Calculated properties

## CaGe7N10 (space group Pc, monoclinic)
r²SCAN results
mh* normal to the bc plane: 6.9 mₑ
hole mass along the b-axis: 9.8 mₑ
hole effective mass along the c axis: 23 mₑ

## Cd2PtBr8 (space group C2/m, monoclinic)
r2SCAN+rVV10 results
hole mass along the b-axis: 2.0 mₑ
hole effective mass at 24° from [101]: 2.2 mₑ
hole effective mass at 14° from [10−1]: 8.7 mₑ

## LiMg2TcN4 (space group Pmn2_1, orthorhombic)
r²SCAN results
hole effective mass along the c axis: 2.0 mₑ
mh* along a: 3.6 mₑ
hole mass along the b-axis: 4.7 mₑ

## LaCrF6 (space group R-3m, rhombohedral)
r2SCAN+U results
ab-plane hole mass: 16 mₑ
hole effective mass along the c axis: 33 mₑ

## Sr2TmNbO6 (space group Imm2)
r²SCAN results
mh* along a: 1.2 mₑ
hole effective mass along the c axis: 1.4 mₑ
hole mass along the b-axis: 7.5 mₑ

## Ti3OCl7 (space group Cm, monoclinic)
r2SCAN+U+rVV10 results
mh* along a: 8.3 mₑ
hole mass along the b-axis: 19 mₑ

## MgCr3(SO4)3(SeO4)3 (space group P1, triclinic)
r2SCAN+U results
effective mass of holes at 17° to the bc-plane normal: 15 mₑ
effective mass of holes at 5° to the b-axis: 21 mₑ
m* of holes at 16° from the normal to (001): 30 mₑ

## Rb2NaAsBr6 (space group P2_1/c, monoclinic)
r2SCAN+rVV10 results
mh* (⊥ ab plane): 2.2 mₑ
hole mass along the b-axis: 5.3 mₑ
mh* along a: 6.4 mₑ

## CaGdO(BO3) (space group Pnma)
r²SCAN results
hole effective mass along the c axis: 2.2 mₑ
mh* along a: 3.7 mₑ
hole mass along the b-axis: 12 mₑ

## CdNi2Cl6 (space group P-31m, trigonal)
r2SCAN+U+rVV10 results
ab-plane hole mass: 2.5 mₑ

## BaHfN2 (space group P4/nmm, tetragonal)
r²SCAN results
ab-plane hole mass: 0.61 mₑ
hole effective mass along the c axis: 3.6 mₑ

## Li2SrCaCl6 (space group R3, rhombohedral)
r2SCAN+rVV10 results
ab-plane hole mass: 9.0 mₑ
hole effective mass along the c axis: 1.7 mₑ

## SrBi2F8 (space group C2/m)
r²SCAN results
hole effective mass at 6° from [10−1]: 1.4 mₑ
m* of holes at 22° from the normal to (001): 2.6 mₑ
hole mass along the b-axis: 2.8 mₑ

## Ca4AsTe2Br (space group P2/m)
r2SCAN+rVV10 results
hole mass along the b-axis: 0.37 mₑ
hole effective mass at 4° from [101]: 0.57 mₑ
hole effective mass at 4° from [10−1]: 1.3 mₑ

## TlPHS3 (space group C2/m, monoclinic)
r²SCAN results
m* of holes at 20° from the normal to (001): 0.82 mₑ
mh at 20° to [100]: 1.3 mₑ
hole mass along the b-axis: 1.4 mₑ

## PmTmCl3 (space group C2/m, monoclinic)
r2SCAN+rVV10 results
hole mass along the b-axis: 1.1 mₑ
mh* along a: 2.0 mₑ
mh* (⊥ ab plane): 47 mₑ

## ZnSiF6 (space group R-3)
r²SCAN results
ab-plane hole mass: 4.6 mₑ
hole effective mass along the c axis: 5.5 mₑ

## alpha-PbSnF4 (space group P4/nmm)
r2SCAN+rVV10 results
ab-plane hole mass: 1.9 mₑ
hole effective mass along the c axis: 18 mₑ

## KLiThTe3 (space group Cmcm, orthorhombic)
r2SCAN+rVV10 results
hole mass along the b-axis: 0.68 mₑ
mh* along a: 2.0 mₑ
hole effective mass along the c axis: 3.2 mₑ

## BaSc(AsO4)2 (space group C2/m, monoclinic)
r²SCAN results
mh* along a: 1.6 mₑ
hole mass along the b-axis: 1.8 mₑ

## Cs3Pb2PaS6 (space group C2/m)
r2SCAN+rVV10 results
mh at 3° to [100]: 0.63 mₑ
hole mass along the b-axis: 0.74 mₑ
m* of holes at 3° from the normal to (001): 16 mₑ

## beta-thorium chloride
r2SCAN+rVV10 results
ab-plane hole mass: 2.5 mₑ
hole effective mass along the c axis: 0.54 mₑ

## magnesium orthovanadate (space group Cmce, orthorhombic)
r²SCAN results
hole effective mass along the c axis: 3.2 mₑ
mh* along a: 3.9 mₑ
hole mass along the b-axis: 8.0 mₑ

## Sr(H2SO4)(HSO4)2 (space group P-1, triclinic)
r2SCAN+rVV10 results
hole mass along the b-axis: 23 mₑ